Cu$_5$TeS$_4$ in I-4, No. 82 by r2SCAN+rVV10 -> ρ 5.20 g/cm^3, cohesive energy of the solid 3.77 eV atom⁻¹, DOS at E$_F$ 0.756 per eV per atom
RaYb$_2$Mn$_2$O$_7$ in I4/mmm, No. 139 by DFT-HSE06 -> theoretical bandgap energy 0.00 eV
film of Mg(0001) (P6$_3$/mmc) on ZrS$_2$(0001) (P-3m1) by r2SCAN+rVV10 -> minimum interfacial distance 2.45 Å, interfacial dipole -1.51 eV
CaOs$_2$O$_6$ in P-31m, No. 162 by DFT-r2SCAN -> in-plane (ab) hole effective mass 2.3 m₀, hole effective mass along c 4.6 m₀
Hf2ZnAs in P21/m by DFT-r2SCAN -> unscreened plasma energy of the conduction electrons 3.82 eV, smallest eigenvalue of the unscreened plasma frequency tensor 2.62 eV, lowest plasmon frequency 18.28 eV, solar absorptance α$_s$ (opaque) 49 %, VLT (10 nm film) 28 %, width of the photon-energy range with hyperbolic dispersion 0.00 eV
amorphous As$_{25}$Sb$_5$Se$_{41.3}$Te$_{28.7}$ by r2SCAN+D3 (remark: a learned potential made the glass) -> per-atom formation energy 0.010 eV atom⁻¹
substitutional Sb on the Si site at the Y$_3$Si$_5$(0001)/Si(111) interface, 1.3·10¹⁴ at./cm² by DFT-r2SCAN (remark: the Fermi level reaches a band edge; a lone dopant may differ; an idealized interface; this method failed its lab check) -> electron Schottky barrier height 0.03 eV, Schottky barrier height for holes 0.75 eV
YPdZn in Pnma, No. 62 by DFT-r2SCAN -> plasma frequency 4.1 eV, Fermi-surface rms of the electron group velocity 0.51 ×10⁶ m/s, density of states at the Fermi level for both spins 0.47 per eV per atom, electron–phonon coupling constant λ 0.38, transport e-ph coupling strength (λ$_{tr}$) 0.39, phonon energy at which the cumulative transport electron-phonon coupling reaches half its total 12 meV
Ag4SF4 in C2/m by DFT-HSE06 -> theoretical bandgap energy 0.00 eV
MgCd$_4$Te$_5$ in P3m1, No. 156 by r2SCAN+rVV10 -> K$_0$ 41 GPa
Cs$_2$SrSnTe$_4$ in I-42m, No. 121 by DFT-PBEsol -> orientationally averaged effective hole mass (harmonic average) 0.543 m₀, Hill-averaged shear modulus G$_H$ 4.64 GPa, isotropic Young's modulus in the Voigt–Reuss–Hill (VRH) scheme 12.61 GPa, C11 26.97 GPa, C12 5.24 GPa
RuPt in R-3m, No. 166 by DFT-r2SCAN -> L* (CIELAB colour) 91, a* value 1, b* value 3, CIELAB chroma C* 4